DFT results

compound & space group & theory & remark & E$_{form}$ [eV atom⁻¹] & experimental value \\
\hline
hexagonal Zn$_{6}$HfSc$_{2}$ & P6/mmm & DFT (r2SCAN) & - & -0.36 & - \\
rhombohedral Mg$_{2}$STe & R3m & PBEsol+D3 & - & -1.08 & - \\
CsAg2F6 & I422 & DFT (r2SCAN) & - & -1.69 & - \\
orthorhombic NiNb$_{4}$ & Fmmm & DFT (r2SCAN) & - & -0.04 & - \\
PbSe2 & P-3m1 & HSE06+D3 & - & -0.09 & - \\
BaTiO3 & C2/m & DFT (r2SCAN) & - & -3.29 & BaTiO3 (P4mm): formation enthalpy -1659.8 kJ/mol (298 K) \\
tetragonal Ga$_{4}$CuY$_{5}$ & P4/mmm & DFT (r2SCAN) & - & -0.56 & - \\
cubic AgPt$_{6}$Mg & Fm$\bar{3}$m & WC & - & -0.27 & - \\
Ba2MnO4 & I4/mmm & r2SCAN+U & - & -2.62 & - \\
monoclinic CuSr$_{3}$Sb$_{2}$O$_{9}$ & C2/m & r2SCAN+U & - & -2.27 & - \\
rhombohedral BiAsTe$_{3}$ & R3m & DFT-LDA & - & -0.10 & - \\
trigonal VIn$_{2}$Te$_{4}$ & P$\bar{3}$m1 & r2SCAN+rVV10 & - & -0.49 & - \\
hexagonal Sr$_{3}$BN$_{3}$ & P6$_{3}$/m & hybrid DFT (HSE06) & - & -0.81 & - \\
monoclinic PtTi$_{2}$ZrSi$_{4}$ & Pm & DFT (PBEsol) & - & -0.68 & - \\
trigonal HgLa$_{6}$Ge$_{2}$S$_{14}$ & P3 & DFT (r2SCAN) & - & -1.81 & - \\
rhombohedral TiSe$_{2}$ & R$\bar{3}$c & rev-vdW-DF2 & - & -1.13 & - \\
orthorhombic Ga$_{2}$IrLa$_{5}$ & Pbam & SevenNet-0 (machine-learned potential) & - & -0.57 & - \\
C15 ZrZn2 & Fd-3m & revPBE & - & -0.29 & formation enthalpy -148 kJ/mol (298 K) \\
HfV3P2 & I4mm & hybrid DFT (HSE06) & - & -1.02 & - \\
BaAs2O6 & P63/mcm & DFT (r2SCAN) & - & -1.92 & - \\
NbPd6Au5 & Cmmm & DFT (r2SCAN) & - & -0.24 & - \\
rhombohedral MnCr$_{3}$Hf$_{2}$ & R$\bar{3}$m & hybrid DFT (HSE06) & doubtful: the reference from which the result counts may be unsound & 0.78 & - \\
orthorhombic NaKAsSe$_{3}$ & Cmcm & r2SCAN+rVV10 & - & -0.80 & - \\
orthorhombic Zn$_{6}$Au$_{5}$Pd & Cmmm & DFT (r2SCAN) & - & -0.28 & - \\